Calculated properties

phonons alone in r²SCAN, at 300 K run on tetragonal Zn3GaO4 in I-42m, #121 finished: mean free path of electrons at 300 K in r2SCAN, with any correction for spin-orbit coupling = 14.9 nm, phonon-limited resistivity at 300 K = 18.56 μΩ cm
phonons alone in r²SCAN, at 300 K run on Sr2MgAg2 in C2/c finished: mean free path of electrons at 300 K in r2SCAN, with any correction for spin-orbit coupling = 9.6 nm, phonon-limited resistivity at 300 K in r2SCAN, with any correction for spin-orbit coupling = 22.89 μΩ cm
phonons alone in r²SCAN, at 300 K run on tetragonal Y2BC2 in I4/mmm, #139 finished: mean free path of electrons at 300 K in r2SCAN, with any correction for spin-orbit coupling = 5.2 nm, phonon-limited resistivity at 300 K in r2SCAN, with any correction for spin-orbit coupling = 29.44 μΩ cm
phonons alone in r²SCAN, at 300 K run on tetragonal Zr2MoIn in P4/mmm, #123 finished: mean free path of electrons at 300 K in r2SCAN, with any correction for spin-orbit coupling = 5.5 nm, phonon-limited resistivity at 300 K in r2SCAN, with any correction for spin-orbit coupling = 35.24 μΩ cm